Calculated properties

r2SCAN+rVV10 predicts that TiSi(210) with a Pb(111) overlayer has an interfacial work of separation of 1.16 J/m2, an adhesion energy Wad (capped at twice the metal's surface energy) of 0.93 J/m2, a contact angle (CA) of 0 ° and an interlayer distance at the interface of 2.32 Å.

r2SCAN+rVV10 gives a Ba3V2O8(0001) (R-3m)/CaF2(111) (Fm-3m) stack an interfacial work of separation of 0.36 J/m2, a shortest nearest-neighbour distance across the interface of 2.46 Å and an interface dipole Δ of -1.50 eV.

r2SCAN+rVV10 gives a Li2O(111) (Fm-3m)/Ca2SnO4(010) (Pbam) stack an interfacial work of separation of 1.86 J/m2, a shortest nearest-neighbour distance across the interface of 1.87 Å and an interface dipole Δ of -1.72 eV.

r2SCAN+rVV10 predicts that an YSi2(001) (I4_1/amd)/NbRuSb(100) (F-43m) stack (remark: this method failed a lab check: work of separation) has an interfacial work of separation of 2.68 J/m2.

r2SCAN+rVV10 predicts that a Ti3InN(100) (Pm-3m)/Fe(100) (Im-3m) stack has an interfacial work of separation of 4.89 J/m2, a shortest nearest-neighbour distance across the interface of 2.02 Å and a contact potential across the interface of -0.21 eV.

r2SCAN+rVV10 gives a La2Si2O7(011) (P2_1/c)/TaON(100) (P2_1/c) stack an interfacial work of separation of 1.08 J/m2, a shortest nearest-neighbour distance across the interface of 2.06 Å and an interface dipole Δ of -2.38 eV.

r2SCAN+rVV10 gives a GaAs(110) (F-43m)/SrMg2As2(0001) (P-3m1) stack an interfacial work of separation of 0.659 J/m2, a shortest nearest-neighbour distance across the interface of 2.56 Å and an interface dipole Δ of 1.07 eV.

r2SCAN+rVV10 gives F-43m GaP(110) on C2/c GdNbO4(010) an interfacial work of separation of 0.54 J/m2, a shortest nearest-neighbour distance across the interface of 2.05 Å and an interface dipole Δ of 0.77 eV.

r2SCAN+rVV10 gives a CuRhO2(10-14) (R-3m)/BaS(100) (Fm-3m) stack an interfacial work of separation of 1.09 J/m2, a shortest nearest-neighbour distance across the interface of 2.16 Å and an interface dipole Δ of 2.37 eV.

r2SCAN+rVV10 gives a BaSe(100) (Fm-3m)/Cu2ZnSnS4(100) (I-4) stack an interfacial work of separation of 0.448 J/m2, a shortest nearest-neighbour distance across the interface of 2.32 Å and an interface dipole Δ of -1.79 eV.

r2SCAN+rVV10 gives an InAs(110) (F-43m)/MoO3(100) (Pnma) stack, fit 2 an interfacial work of separation of 0.280 J/m2, a shortest nearest-neighbour distance across the interface of 1.80 Å and an interface dipole Δ of -2.30 eV.

r2SCAN+rVV10 gives BaO-terminated BaZrO3(001) with a TiN(001) overlayer (remark: this method failed a lab check: a work of adhesion's change between two substrates) an interfacial work of separation of 0.650 J/m2, an adhesion energy Wad (capped at twice the metal's surface energy) of 0.652 J/m2 and a contact angle (CA) of 129 °.

r2SCAN+rVV10 gives MgCO3(10−14) with a Cu3Au(111) overlayer (remark: this method failed a lab check: a work of adhesion's change between two substrates) an interfacial work of separation of 0.50 J/m2, an adhesion energy Wad (capped at twice the metal's surface energy) of 0.50 J/m2 and a contact angle (CA) of 134 °.

r2SCAN+rVV10 gives Fm-3m YB12(110) on R-3 ZnPdF6(01-12) (remark: this method failed a lab check: work of separation) an interfacial work of separation of 4.29 J/m2.

r2SCAN+rVV10 gives a BaNbO3(110) (Pm-3m)/HfB12(110) (Fm-3m) stack an interfacial work of separation of 2.71 J/m2, a shortest nearest-neighbour distance across the interface of 1.41 Å and a contact potential across the interface of -2.50 eV.

r2SCAN+rVV10 predicts that a ZrTe2(0001) (P-3m1)/Sn(101) (I4_1/amd) stack has an interfacial work of separation of 0.528 J/m2, a shortest nearest-neighbour distance across the interface of 3.17 Å and a contact potential across the interface of 0.836 eV.